Q: What does PBEsol+DMFT give for hexagonal Ti₂Sn (P6₃/mmc)?
A: The electronic specific heat coefficient is 1.668 mJ/(mol K²).

Task: estimate the r2SCAN result for monoclinic WRh₆Pt (C2/m).
Answer: E_hull 42 meV per atom, E_coh 5.93 eV per atom, N(EF) 1.18 per eV per atom, bare linear specific-heat coefficient γb 22.16 mJ/(mol K²), calculated density 14.64 g/cm^3 and E_form (SOC) -0.142 eV per atom